Computed values

Compound; Space group; Method; Result
monoclinic TiZrTe4; C2/m; r2SCAN+rVV10; "Zr-4d N(EF) per eV per Zr atom 0.41; Ti-3d N(EF) per eV per Ti atom 0.79; Te-5s N(EF) per eV per Te atom 0.005; Te-5p N(EF) per eV per Te atom 0.15"
monoclinic Zn13Ir; C2/m; r2SCAN; "Ir-5d N(EF) per eV per Ir atom 0.24; Zn-3d N(EF) per eV per Zn atom 0.005"
tetragonal Al5Pd4Hf; P4/mmm; r2SCAN; "Hf-5d N(EF) per eV per Hf atom 0.83; Pd-4d N(EF) per eV per Pd atom 0.20; Al-3p N(EF) per eV per Al atom 0.28"
monoclinic Ag2Br3; C2/m; r2SCAN+rVV10; "Ag-4d N(EF) per eV per Ag atom 0.45; Br-4p N(EF) per eV per Br atom 0.63"
monoclinic Sn7In2Ba2; C2/m; r2SCAN; "Ba-5d N(EF) per eV per Ba atom 0.33; In-5s N(EF) per eV per In atom 0.080; In-5p N(EF) per eV per In atom 0.25; Sn-5s N(EF) per eV per Sn atom 0.052; Sn-5p N(EF) per eV per Sn atom 0.33"
tetragonal Ga2Rh4NiY; P4/mmm; r2SCAN; "Y-4d N(EF) per eV per Y atom 0.12; Ni-3d N(EF) per eV per Ni atom 0.39; Rh-4d N(EF) per eV per Rh atom 0.27; Ga-4s N(EF) per eV per Ga atom 0.008; Ga-4p N(EF) per eV per Ga atom 0.12"
cubic La3CaP4; Pm-3m; r2SCAN+rVV10; "Ca-3d N(EF) per eV per Ca atom 0.17; La-5d N(EF) per eV per La atom 0.23; La-4f N(EF) per eV per La atom 0.12; P-3p N(EF) per eV per P atom 1.01"
monoclinic Al2Zn3Mg2; C2/m; r2SCAN; "Zn-3d N(EF) per eV per Zn atom 0.008; Al-3p N(EF) per eV per Al atom 0.33"